Computed values

r2SCAN gives MnRuNiAl (space group F-43m, #216) (+2.25% uniaxial deformation along [001], cell otherwise fixed) a lowest optical phonon at the zone centre (negative if imaginary) of 195.7 cm⁻¹.
PET-OMat-S (machine-learned potential) predicts that L21-TiNi2Al has a lowest optical phonon at the zone centre (negative if imaginary) of 107.4 cm⁻¹.
MACE-MPA-0 (machine-learned potential) gives delta-Al3Ni2 (space group P-3m1, #164) a lowest optical phonon at the zone centre (negative if imaginary) of 181.1 cm⁻¹.
r2SCAN predicts that La2Sc3P4As (space group Imm2, #44) (under biaxial strain of +1.6% in the (010) plane) has a lowest optical phonon at the zone centre (negative if imaginary) of 65.67 cm⁻¹.
r2SCAN predicts that LT-TiPtGe has a lowest optical phonon at the zone centre (negative if imaginary) of 196.9 cm⁻¹, a mean electronic relative permittivity of 17.45, a long-wavelength refractive index (mean over directions) of 4.177 and a birefringence (extraordinary less ordinary index) of 0.000.
PBEsol gives β-Ga2O3 (space group C2/m, #12) a lowest optical phonon at the zone centre (negative if imaginary) of 105.6 cm⁻¹, a mean lattice thermal conductivity at 300 K of 16.40 W/(m K) and a mean lattice thermal conductivity at 300 K with a single isotope of each element of 16.56 W/(m K). Experimentally, it has a thermal conductivity of 21 W/(m K) (β).
PBEsol predicts that Pt2AgCu3 (space group P4/mmm, #123) has a lowest optical phonon at the zone centre (negative if imaginary) of 68.15 cm⁻¹.
r2SCAN gives MnCo (space group Pm-3m, #221) (under biaxial strain of +2.4% in the (110) plane) a lowest optical phonon at the zone centre (negative if imaginary) of 246.8 cm⁻¹.